Computed values

## Sr2AuP in P21/m, no. 11, temp. 600 K
r²SCAN+rVV10 results
median free path (heat carriers): 16 nm
median speed (heat carriers): 1.8 km/s
median lifetime (heat carriers): 7.6 ps

## tantalum tetrachloride in C2/m, no. 12, temp. 600 K
r²SCAN+rVV10 results
median free path (heat carriers): 8.0 nm
median speed (heat carriers): 2.2 km/s
median lifetime (heat carriers): 3.2 ps

## Cu2HgSiSe4 in I-42m, no. 121, temp. 300 K
r²SCAN results
median free path (heat carriers): 53 nm
median speed (heat carriers): 1.7 km/s
median lifetime (heat carriers): 35 ps

## SmBi2O4Br in P4/mmm, no. 123, temp. 600 K
r²SCAN results
median free path (heat carriers): 18 nm
median speed (heat carriers): 2.1 km/s
median lifetime (heat carriers): 7.5 ps

## Al2GeS in I-42d, no. 122, temp. 300 K
r²SCAN results
median free path (heat carriers): 150 nm
median speed (heat carriers): 3.1 km/s
median lifetime (heat carriers): 47 ps

## bismuth scandate in R-3, no. 148, temp. 300 K
r²SCAN results
median free path (heat carriers): 16 nm
median speed (heat carriers): 2.4 km/s
median lifetime (heat carriers): 6.4 ps

## alpha-sodium ferrite in R-3m, no. 166, temp. 300 K
r²SCAN+U results
median free path (heat carriers): 20 nm
median speed (heat carriers): 4.0 km/s
median lifetime (heat carriers): 4.7 ps

## YSb3O9 in P21/m, no. 11, temp. 600 K
r²SCAN results
median free path (heat carriers): 29 nm
median speed (heat carriers): 3.3 km/s
median lifetime (heat carriers): 7.2 ps

## PtTe2 in P-3m1, at 600 K
r²SCAN+rVV10 results
median free path (heat carriers): 21 nm
median speed (heat carriers): 1.9 km/s
median lifetime (heat carriers): 9.9 ps

## beta-iron monoboride in Pnma, no. 62, temp. 600 K
r²SCAN results
median free path (heat carriers): 25 nm
median speed (heat carriers): 3.8 km/s
median lifetime (heat carriers): 7.1 ps

## Sr3Al2N4 in Pnna, no. 52, temp. 300 K
r²SCAN results
median free path (heat carriers): 9.9 nm
median speed (heat carriers): 3.0 km/s
median lifetime (heat carriers): 4.7 ps

## zinc-blende manganese(II) selenide in F-43m, no. 216, temp. 300 K
r²SCAN results
median free path (heat carriers): 170 nm
median speed (heat carriers): 2.0 km/s
median lifetime (heat carriers): 77 ps

## Sr2InGaO5 in Cmc21, no. 36, temp. 300 K
r²SCAN results
median free path (heat carriers): 25 nm
median speed (heat carriers): 2.7 km/s
median lifetime (heat carriers): 8.0 ps

## BiSb3Te6 in R3m, at 300 K
r²SCAN+rVV10 results
median free path (heat carriers): 15 nm
median speed (heat carriers): 1.3 km/s
median lifetime (heat carriers): 12 ps

## KHf2(PO4)3 in R-3c, no. 167, temp. 300 K
r²SCAN results
median free path (heat carriers): 3.3 nm
median speed (heat carriers): 2.6 km/s

## Y2RhSbO7 in Imma, no. 74, temp. 300 K
r²SCAN results
median free path (heat carriers): 73 nm
median speed (heat carriers): 3.8 km/s
median lifetime (heat carriers): 17 ps